Simulation summary

Mg3PtCu2 in P-3m1 was studied in r2SCAN, where its Fermi-level DOS including spin-orbit effects equals 0.32 per eV per atom and its spin-orbit-corrected cohesive energy E_coh equals 3.37 eV/atom. Within WC, Li5Tl2 in R-3m is found to have a density of states N(E) averaged over approximately E_F ± 0.4 eV of 0.353 states/eV per atom. Within PBEsol, AgAl3P2Te2 in P-4m2 (on the lattice of AgAl3As2Te2) is found to have a theoretical band gap of 0.63 eV. Ba3Fe2SnO9 in P-3m1 was studied in r2SCAN+U, where its mean vibrational frequency equals 268 cm-1, its Debye temperature from the first moment of the phonon density of states equals 515 K, its widest gap in the phonon density of states equals 90 cm-1, its vibrational energy at 0 K equals 49.9 meV per atom and its specific heat c_v at 298 K equals 0.406 kJ/(kg K). TaW2 in Fd-3m (on the lattice of TaV2) was studied in LDA, where its density of states N(E) averaged over approximately E_F ± 0.2 eV equals 0.954 states/eV per atom. Within r2SCAN, W6Fe7 in R-3m is found to have a largest atomic magnetic moment of 2.63 Bohr magnetons, a saturation magnetization of 0.00 T, a magnitude of the spin polarisation P at the Fermi energy of 0.00 % and an E(lowest non-FM order) − E(FM) of -10 meV per magnetic atom. Within EAM (force field), the (110) face of Ta5W4Al in P4/mmm (6.9 Å film) is found to have a surface energy per unit area of 2.04 J m⁻². Within r2SCAN, YCoCuSi2 in I-4m2 is found to have a m(Co) of 1.34 Bohr magnetons and a m(Cu) of 0.08 Bohr magnetons. Within PBEsol, MgTa2Se6 in Imm2 is found to have a min. optical phonon freq. at Γ (imag. as negative) of -40.63 cm-1. Within HSE06, chromium replacing gallium in ordered Ga0.75Al0.25Sb in P-43m is found to have an acceptor level (0/−) above E_v of 0.23 eV, an acceptor level (0/−) below E_c of 0.84 eV, a double acceptor level (−/2−) above E_v of 0.99 eV and a double acceptor level (−/2−) below E_c of 0.08 eV. SrCN2 in Pnma was studied in r2SCAN+rVV10, where its density ρ equals 3.16 g/cm^3, its formation energy with respect to competing phases equals -393 meV per atom and its cohesive energy E_c equals 5.82 eV/atom. antifluorite K2S was studied in PBEsol, where its lattice parameter a equals 7.333 Å. Experiment gives it a = 7.39 Å (fluorite, X-ray diffraction). Within r2SCAN, MoNiRh2 in Pmmn is found to have an elastic stiffness C11 of 491 GPa, an elastic stiffness C12 of 170 GPa, an elastic stiffness C13 of 207 GPa, an elastic stiffness C22 of 457 GPa, an elastic stiffness C23 of 187 GPa and an elastic stiffness C33 of 430 GPa. Within r2SCAN shifted to the HSE06 gap, Sn2OF5 in C2/m is found to have an E_onset (direct absorption, α = 1/μm) of 3.94 eV, a theoretical absorption threshold measured from the band-gap energy of 0.62 eV, an E_onset (direct absorption, α = 10/μm) of 4.47 eV, a direct absorption coefficient at 589 nm of 0.00 per μm and a theoretical maximum power conversion efficiency of a 0.5 μm thick solar cell from direct absorption of 0.0 %. Within r2SCAN+rVV10, Pb2CdI6 in P-31m is found to have an effective mass of electrons in the (001) plane of 0.58 m_0 and an electron effective mass along [001] of 0.86 m_0. CsBa2SnS4 in Cmcm was studied in r2SCAN+rVV10, where its average Bader charge of Cs equals 0.81 e, its average Bader charge of Ba equals 1.48 e, its average Bader charge of Sn equals 1.19 e and its average Bader charge of S equals -1.24 e.